Simulation summary

| compound | space group | system | functional | remark | result | experimental value |
|---|---|---|---|---|---|---|
| HfWS2Se2 | C2/m | - | r²SCAN+rVV10 | - | formation energy -1.0 eV/atom | - |
| Sr3O(OH)4 | P-3m1, No. 164 | - | r²SCAN+rVV10 | - | magnetic moment 0.0 μB/atom | - |
| FrBiS2 | R-3m, No. 166 | - | r²SCAN+rVV10 shifted to the HSE06 gap | - | computed onset above band gap 0.73 eV; onset of direct absorption at 10 per μm 2.92 eV; direct absorption at 589 nm 0.00 per μm; efficiency of an ideal solar cell 0.5 μm thick by direct absorption 9.2 % | - |
| SmNbO4 | C2/c, No. 15 | - | r²SCAN | - | mean phonon frequency (Sm) 142 cm-1; mean phonon frequency (Nb) 264 cm-1; mean phonon frequency (O) 434 cm-1 | - |
| In6Se5S | P3m1, No. 156 | Ga dopant on an In site (Ga(In)) (site 2 of 6), 1 in 18 | r²SCAN+D3(BJ)-ATM | - | substitution energy 0.0 eV | - |
| Pt2NiGa | P4/mmm, No. 123 | +6.75% shear strain between [001] and [100] | PBEsol+SOC | - | density of states within about 0.2 eV of the Fermi level 0.870 states/eV per atom; largest spin moment on one atom 0.019 μB | - |
| InCr2S4 | Fd-3m | - | r²SCAN | - | magnetisation 0.57 T; spin polarisation at Fermi level 77 % | - |
| AgGaTe2 | P-4m2, No. 115 | - | HSE | - | computed band gap 0.5 eV | AgGaTe2 (chalcopyrite, I-42d): band gap 1.32 eV (300 K) |
| Ti2Cu4Ni2B | I4/mmm | - | HSE | - | computed band gap 0.0 eV | - |
| NaMnF3 | Pnma | - | optB86b-vdW | in its own antiferromagnetic order | magnetic moment 0.0 μB/atom | - |
| CaCd2O3 | P-3m1, No. 164 | - | r²SCAN | - | electrons per atom (filled shells, Cd 4d) 10; band centre from the valence band top (filled shells, Cd 4d) -6.57 eV; electrons per atom (filled shells, O 2p) 5.3; band centre from the valence band top (filled shells, O 2p) -1.76 eV | - |
| Ca4AgSn3 | P4/mmm | - | r²SCAN | - | mean Bader charge (Ca) 1.34 e; mean Bader charge (Ag) -0.99 e; mean Bader charge (Sn) -1.45 e | - |
| FeCoGe4 | Cmmm, No. 65 | - | r²SCAN | - | magnetic moment 0.2 μB/atom | - |
| Na2HPO4 | P21, No. 4 | - | r²SCAN | - | electron density of states mass 0.51 m_e; effective density of conduction states at 300 K 9e+18 per cm³; distance to the next conduction band 2.94 eV; hole mass 14 m_e; hole density of states mass 17 m_e; effective density of valence states at 300 K 1.7e+21 per cm³ | - |
| SrNi2Bi2 | P21/m, No. 11 | - | r²SCAN | - | mean Bader charge (Sr) 1.39 e; mean Bader charge (Ni) -0.35 e; mean Bader charge (Bi) -0.35 e | - |
| LiBa4Mo2N7 | P2/c, No. 13 | - | r²SCAN | - | mean Bader charge (Li) 0.88 e; mean Bader charge (Ba) 1.45 e; mean Bader charge (Mo) 2.09 e; mean Bader charge (N) -1.55 e | - |
| NaIrTe2 | P63/mmc, No. 194 | +1.5% biaxial strain in the (0001) plane | PBE0 | - | computed band gap 1.6 eV | - |
| Ag3OsCl2F6 | C2/m, No. 12 | 189Os Mössbauer parameters | r²SCAN | - | isomer shift against a source of ¹⁸⁹Ir (Os) 0.32 mm/s | - |
| CaMo13P9 | P-6m2 | - | r²SCAN | - | mean Bader charge (Ca) 1.31 e; mean Bader charge (Mo) 0.63 e; mean Bader charge (P) -1.05 e | - |
| ScFe6Ga6 | Immm, No. 71 | - | r²SCAN | - | mean linear thermal expansion (1000 K) 14.7 ppm/K | - |
| Ba2MgSeO6 | Fm-3m, No. 225 | - | r²SCAN shifted to the HSE06 gap | - | refractive index at long wavelengths 1.97; electronic permittivity 3.87; refractive index at 589 nm 2.01; onset of direct absorption at 1 per μm 3.14 eV; computed onset above band gap 0.49 eV; onset of direct absorption at 10 per μm 5.06 eV | - |
| ordered Cd0.25Zn0.75Se0.5Te0.5 | Pm, No. 6 | - | HSE | - | volume 27 Å³/atom | - |
| ordered In0.4Ga0.4Al0.2As | I-4m2, No. 119 | on the lattice of In2Ga2AlSb5 | r²SCAN | - | lowest optical phonon at the zone centre (negative if imaginary) 44.89 cm⁻¹ | - |
| KIO2F2 | Pca21, No. 29 | - | r²SCAN | - | powder d 2.68 pm/V; largest d with pump and harmonic polarised alike 5.83 pm/V; Miller ratio 0.678 pm/V | - |
| Ti2TaFe | P4/mmm, No. 123 | - | LDA | doubtful: it includes the strain energy of another functional's geometry | formation energy -0.2 eV/atom | - |
| Ag2HgI4 | P-42m | interstitial Ag, in equilibrium with the phases into which the crystal would decompose | r²SCAN+rVV10 with HSE06 band edges | - | formation energy with Fermi level at valence band top (charge +1) -0.64 eV | - |
| infinite-layer LaNiO2 | - | at 600 K | r²SCAN+U | - | lattice thermal conductivity (a) 3.6 W/(m K); lattice thermal conductivity (b) 3.6 W/(m K); lattice thermal conductivity (c) 2.9 W/(m K) | - |
| Ti5TaN6 | C2/m, No. 12 | - | linear response in r²SCAN | - | electron-phonon coupling λ 0.99 | - |
| RbNaInBr3 | P21/m, No. 11 | - | r²SCAN + spin-orbit coupling | - | valence spin splitting 0.00 meV; valence spin splitting coefficient α 0.00 eV Å; conduction spin splitting 0.00 meV; conduction spin splitting coefficient α 0.00 eV Å | - |
| cubic CdSe | F-43m, No. 216 | Br dopant on a Se site (Br(Se)), in the growth that favours it most | r²SCAN+rVV10 with HSE06 band edges | further charges may be stable | formation energy with Fermi level in mid gap -0.25 eV | - |
| Sc4BSe3 | R-3m, No. 166 | spin-orbit: if heavy | r²SCAN with the coupling to phonons | - | Sommerfeld coefficient γ in r2SCAN, with any correction for spin-orbit coupling 7.50 mJ/(mol K²) | - |
| La8SnBi3Te4 | R-3m, No. 166 | - | HSEsol | - | density of states within about 0.4 eV of the Fermi level 0.332 states/eV per atom | - |